Simulation summary

| crystal | space group | system | method | remark | result |
|---|---|---|---|---|---|
| hexagonal PdKCsGe2 | P-6m2 | (10-10) plane strained biaxially by +2%, remaining dimensions unchanged | hybrid DFT (HSE06) | - | calculated band gap 0.88 eV |
| YTcO4Br | C2/m | - | DFT (r2SCAN) | - | formation enthalpy -2.22 eV/atom |
| orthorhombic Ru2Ge | Pnma | - | DFT (r2SCAN) | metallic, and in good metals electrons carry most of the heat | K/G 2.58; P-wave velocity VP 5.91 km/s; transverse speed of sound 2.99 km/s; mean acoustic wave velocity 3.35 km/s; Debye characteristic temperature 417 K; minimum lattice thermal conductivity 1.2 W m-1 K-1 |
| wolframite-type MnMoO4 | P2/c | - | revPBE+D3 | D3 may have made this false | ε_inf 13.2 |
| Cu(CO)(HSO4) | P21/c | - | r2SCAN+rVV10 | - | occupation n_3d per Cu atom 9.6; centroid of the occupied Cu 3d PDOS (E_VBM = 0) -0.75 eV; occupation n_1s per H atom 0.4; centroid of the occupied H 1s PDOS (E_VBM = 0) -9.83 eV; occupation n_2p per C atom 2.1; centroid of the occupied C 2p PDOS (E_VBM = 0) -6.01 eV |
| hexagonal CdCsP | P63/mmc | - | hybrid DFT (HSE06) | - | lowest ω_opt(Γ) (< 0 if imaginary) 39.63 cm^-1 |
| monoclinic RaSb2F12 | C2 | - | r2SCAN+rVV10 | - | first-neighbor distance r(Sb–F) 1.85 Å; first-neighbor distance r(Ra–F) 2.81 Å |
| hexagonal SnAuTb | P63mc | p-type conduction | r2SCAN with spin–orbit coupling | The undoped crystal's own electrons and holes change the coefficient by 10 μV/K or more up to 10²⁰ per cm³ at 300 K, up to 10²⁰ at 600 K and up to 10²⁰ at 900 K, and the second set's often at heavier doping and lower temperature too. Those values, of which some even have their sign reversed, hang on the overlap, and on giving electrons and holes the same relaxation time. r2SCAN can close a real gap. In the DFT code and without spin-orbit coupling, HSE06 gives these bands no gap | Seebeck coefficient at 600 K and a carrier concentration of 1e+18 cm⁻³ -21 μV/K; Seebeck coefficient at 600 K and a carrier concentration of 1e+19 cm⁻³ -20 μV/K; Seebeck coefficient at 600 K and a carrier concentration of 1e+20 cm⁻³ -13 μV/K; Seebeck coefficient at 600 K and a carrier concentration of 1e+21 cm⁻³ 10 μV/K |
| BaMgTaN3 | Cmcm | - | r2SCAN shifted to the HSE06 gap | - | direct absorption onset at α = 1 μm⁻¹ 2.85 eV; calculated absorption edge offset above Eg 0.23 eV; direct absorption onset at α = 10 μm⁻¹ 3.35 eV; absorption coefficient at 589 nm from direct transitions 0.00 per μm; ideal PCE at 0.5 μm absorber thickness (direct transitions only) 5.8 % |
| tetragonal ZnRuCr | I4mm | - | DFT (r2SCAN) | - | bulk modulus B 170 GPa |
| orthorhombic TaSr2N3 | Cmc21 | point defect Sr_{i}, in the growth environment that most promotes this defect | r2SCAN with HSE06 band edges | further charges may be stable | formation energy (EF = Eg/2) 2.46 eV |
| EuGd2Te4 | Pnma | - | hybrid DFT (HSE06) | - | calculated band gap 1.37 eV |